DFT results

monoclinic Sn4Se2TeS [C2/m] / PET-OMat-S (machine-learned potential) / unit cell volume 451.7 Å³ / number of formula units Z 2
rhombohedral Pb5S2Se2Te [R3m] / PET-OMat-S (machine-learned potential) / volume of the conventional unit cell (hexagonal axes) 894.1 Å³ / number of formula units Z 3
triclinic Ba24AgIn16P31 [P1] / r²SCAN / volume of the conventional unit cell 2200 Å³ / number of atoms in the cell 72 / volume per atom 30.55 Å³
monoclinic ThCu5Sb3 [Pm] / r2SCAN+rVV10 / unit-cell volume 1377 Å³ / number of formula units Z 8 / volume per atom 19.12 Å³
PbSi5C6 [P31m] / r²SCAN / conventional cell volume (Z = 1) 136.6 Å³
tetragonal Ta3W2 [I4/mmm] / r2SCAN+SOC / unit cell volume 170.3 Å³ / number of formula units Z 2
trigonal Cs2PtF6 [P-3m1] / SCAN / unit-cell volume 164.6 Å³ / number of formula units Z 1
orthorhombic BaCaCdAs2 [Cmc21] / r2SCAN+rVV10 / volume of the unit cell 559.7 Å³ / number of atoms in the cell 20 / volume per atom 27.99 Å³